RbTlTi₂O₅ [Cm]; DFT (r2SCAN); unit cell volume (18 atoms) 294.8 Å³
Ti₂CrN₃ [P-3m1]; DFT (PBEsol); unit cell volume (6 atoms) 53.89 Å³
SrGa₂S₄ [I-4]; DFT (r2SCAN); unit cell volume 342.4 Å³; number of formula units Z 2; volume per atom 24.46 Å³
Sr₂PtCuP₂ [Amm2]; SevenNet-0 (machine-learned potential); unit cell volume 260.7 Å³; number of formula units Z 2; volume per atom 21.72 Å³
K3MoO5 [I4/mmm]; DFT (r2SCAN); unit cell volume 716.4 Å³; number of formula units Z 4
AuCdSn₂ [P-3m1]; DFT (PBE); unit cell volume 104.4 Å³; number of formula units Z 1; volume per atom 26.11 Å³
Na₂Te [Fm-3m]; DFT (r2SCAN); unit cell volume 386.3 Å³; number of atoms in the cell 12; volume per atom 32.20 Å³
In₂Ga₂SbAs₃ [Cm]; r²SCAN+SOC; unit cell volume 432.2 Å³; number of formula units Z 2; volume per atom 27.01 Å³
L12 Fe₃Ga; hybrid DFT (HSE06); unit cell volume (Z = 1) 51.02 Å³
La2GeTiO6 [R-3]; DFT (r2SCAN); unit cell volume (hexagonal axes) 402.2 Å³; number of atoms in the cell 30; volume per atom 13.41 Å³
LaCuAs [P-6m2]; vdW-DF-C09; unit cell volume (Z = 1) 63.79 Å³
Ge₄SeS₃ [Pm-3m]; PET-MAD-S 1.6 (machine-learned potential); unit cell volume 164.5 Å³; number of formula units Z 1
OsIrAl₃ [I4mm]; DFT (r2SCAN); unit cell volume (10 atoms) 136.7 Å³
PdPt₄ [C2/m]; EAM (force field); unit cell volume (10 atoms) 149.3 Å³
Ag₃Pd₃Sn₂ [R3m]; DFT (PBEsol); unit cell volume (hexagonal axes, Z = 3) 401.6 Å³
RbMgCrF₆ [P312]; PET-OMat-S (machine-learned potential); unit cell volume 151.8 Å³; number of atoms in the cell 9
Mo₃VO₈ [Pmm2]; DFT (PBEsol); unit cell volume (12 atoms) 210.6 Å³; volume per atom 17.55 Å³
TlPb3 [Pm-3m]; DFT (r2SCAN); unit cell volume 122.9 Å³; number of atoms in the cell 4
Zr₂IrPt₃Si₄ [P-4m2]; PET-OMat-S (machine-learned potential); unit cell volume 161.8 Å³; number of atoms in the cell 10
In3GaN4 [Pm]; DFT (LDA); unit cell volume (8 atoms) 111.5 Å³; volume per atom 13.93 Å³
hexagonal FeInO3 [P63/mmc]; r²SCAN+U; unit cell volume 118.2 Å³; number of atoms in the cell 10
Cu3Ag3Sn2 [P4mm]; DFT (PBE); unit cell volume 139.1 Å³; number of formula units Z 1; volume per atom 17.39 Å³
Ta₂Cr₄SiC₄P [Pmma]; DFT (r2SCAN); unit cell volume 270.0 Å³; number of atoms in the cell 24; volume per atom 11.25 Å³
Hf₃Ni₆Zn₂Ga [Immm]; HSEsol; unit cell volume 320.5 Å³; number of atoms in the cell 24